Computed values

Compound  Space group  Case  Functional  Remark  Result
ordered Cd0.25Zn0.75S  P-43m  -  DFT (r2SCAN)  -  mean Bader charge (Cd) 0.92 e; mean Bader charge (Zn) 0.97 e; mean Bader charge (S) -0.96 e
Ga3SiSr2Zn4  P-4m2  -  DFT (r2SCAN)  -  field gradient Vzz (Sr) 2.19 ×10²¹ V/m²; field gradient's asymmetry (Sr) 0.53; quadrupole coupling size (Sr) 16.1 MHz; highest NQR line (Sr) 2.62 MHz; field gradient Vzz (Si) -3.37 ×10²¹ V/m²; field gradient's asymmetry (Si) 0.00
AlIn2P3  I-4m2  -  PBEsol, with HSE06's band energies  -  acoustic phonons' share of the electrons' resistance, to the nearest 5% 0.00 %; momentum relaxation time of electrons 170 fs; electron mobility from full matrix elements, along the best axis 2200 cm²/(V s); size of the Seebeck coefficient with 10¹⁸ electrons per cm³, by that model 200 μV/K; electrons' density-of-states mass on HSE06's bands 0.14 mₑ; electron mobility in the basal plane, where the crystal is tetragonal, trigonal or hexagonal 2200 cm²/(V s)
MgNa4Se6Si2  C2  -  DFT (r2SCAN)  -  hole mass (at 6° from a) 1.1 m_e; hole mass (along b) 4.0 m_e; hole mass (at 6° from the normal to the ab plane) 12 m_e
Sc8AsPBi6  Immm  -0.5% biaxial strain in the (100) plane  SevenNet-l3i5 (machine-learned potential)  -  volume 25.5 Å³ per atom
In4S7Sn  Pc  119Sn Mössbauer effect  r2SCAN+rVV10  -  isomer shift against CaSnO3 or SnO2 (Sn) 3.44 mm/s; quadrupole splitting (Sn) 1.25 mm/s; field gradient Vzz (Sn) -14.4 ×10²¹ V/m²; field gradient's asymmetry (Sn) 0.52
AgInMg2Te4  I-42m  -  r2SCAN+rVV10  -  rms displacement at 298 K (Ag, c) 0.185 Å; rms displacement at 298 K (Ag, perpendicular to c) 0.177 Å; rms displacement at 298 K (Mg, c) 0.148 Å; rms displacement at 298 K (Mg, perpendicular to c) 0.146 Å; rms displacement at 298 K (In, c) 0.134 Å; rms displacement at 298 K (In, perpendicular to c) 0.136 Å
Mg3ZnGa12  P4/mmm  -  DFT (r2SCAN)  -  colour CIELAB (L*) 96; colour CIELAB (a*) 0.00; colour CIELAB (b*) 0.00; colour CIELAB (C*) 0.00
Ca2Ni3O8  C2/m  holes  r2SCAN+U+SOC  The undoped crystal's own electrons and holes change the coefficient by 10 μV/K or more up to 10¹⁹ per cm³ at 900 K, and the second set's often at heavier doping and lower temperature too. Those values hang on the gap, and on giving electrons and holes the same relaxation time. HSE06 gives these bands a gap of 2.47 eV  Seebeck coefficient at 900 K (doping 1e+18 per cm³) 88 μV/K; Seebeck coefficient at 900 K (doping 1e+19 per cm³) 564 μV/K; Seebeck coefficient at 900 K (doping 1e+20 per cm³) 398 μV/K; Seebeck coefficient at 900 K (doping 1e+21 per cm³) 204 μV/K
Zr2PdPtCu2Al2  P-4m2  -  DFT (r2SCAN)  -  resistivity times mean free path along worst axis 21.8 ×10⁻¹⁶ Ω m²
Cu2In2SSe3(1 1 0) slab  C2  outermost layer Cu, subsurface Se, from the bulk band edges  DFT (r2SCAN)  -  surface electron affinity 4.98 eV
S3Sc2Sr  P-3m1  -  DFT (r2SCAN)  -  daylight through a 10 nm film 84 %; width of hyperbolic range 0.56 eV; mean interband ε2 from 800 to 2500 nm 16
CaGaIn2  I4/mmm  -  DFT (r2SCAN)  -  formation energy -0.35 eV per atom
C2H7N7O  P21/c  -  r2SCAN+rVV10  -  energy above hull 112 meV/atom; cohesive energy 4.27 eV/atom; density 1.70 g/cm³
AgO6PtTe  C2/c  -  DFT (r2SCAN)  -  rms displacement at 298 K (Ag, a) 0.090 Å; rms displacement at 298 K (Ag, b) 0.071 Å; rms displacement at 298 K (Ag, c) 0.086 Å; rms displacement at 298 K (Pt, a) 0.058 Å; rms displacement at 298 K (Pt, b) 0.057 Å; rms displacement at 298 K (Pt, c) 0.078 Å
GdS3Sc  Pnma  -  DFT (r2SCAN)  -  quadrupole coupling size (Sc) 6.74 MHz; highest NQR line (Sc) 1.31 MHz
Ru2Si4Ti3V  Amm2  -  DFT (PBEsol)  -  density of states within about 0.4 eV of the Fermi level 0.766 states/eV per atom; spin polarisation near the Fermi level 4.60 %; largest spin moment on one atom 0.421 μB
CdZrF6  P-31c  -  SevenNet-l3i5 (machine-learned potential)  without LO-TO splitting  highest zone-center phonon frequency 601 cm⁻¹
Ca4CuAg  C2/c  -  DFT (r2SCAN)  -  states at the Fermi level 0.70 per eV per atom
monoclinic divanadium trioxide  -  -  PBEsol+U  without LO-TO splitting  highest zone-center phonon frequency 645 cm⁻¹
Nb2S5  P21/m  -  r2SCAN+rVV10  -  volume 19.5 Å³ per atom
CaVSb2O8  Cmmm  -  r2SCAN+U  -  formation energy -2.13 eV per atom
AsBrSe  R3m  -  r2SCAN+D3(BJ)  -  lowest optical phonon at the zone centre (negative if imaginary) 82.09 cm⁻¹
BiCuO2  P21/m  -  r2SCAN+rVV10  -  computed least direct gap with spin-orbit coupling 1.27 eV